Computed values

With hybrid DFT (HSE06), we obtain for the (110) surface of SnInI3 (C2/m) (12.9 Å thick film) a surface electron affinity of 3.47 eV.
Calculations on the 121Sb Mössbauer spectrum of AlSn4Sb5 (R3m) with r2SCAN+rVV10 yield a mean isomer shift against InSb of -0.54 mm/s.
With r2SCAN+rVV10, we obtain for C11H15LaO10 (P-1) an electron mass (at 20° from [10−1]) of 4.5 m_e and an electron mass (at 4° from [101]) of 8.1 m_e.
With r2SCAN+U, we obtain for KCu(HSeO3)2Cl (P2/c) an energy above hull of 0.0 meV/atom and a density of 3.45 g/cm³.
With r2SCAN with HSE06 band edges, we obtain for a Cd vacancy in CdBeSi2P4 (I-4) (growth conditions giving the lowest defect formation energy) a formation energy with Fermi level in mid gap of 1.92 eV.
With r2SCAN with HSE06 band edges, we obtain for a Co-on-Sn substitution in rutile SnO2 (growth conditions giving the lowest defect formation energy) (remark: further charges may be stable) a formation energy with Fermi level in mid gap of 1.84 eV.
Calculations on In2AuAgTe8 (P-1) with EV93 yield a density of states within about 0.4 eV of the Fermi level of 0.502 states/eV per atom.
With hybrid DFT (HSE06), we obtain for La on Hf's site next to Y on Hf's site in HfO2 (Pca21) a net spin moment (charge 0) of 0 μB and a net spin moment (charge -2) of 0 μB.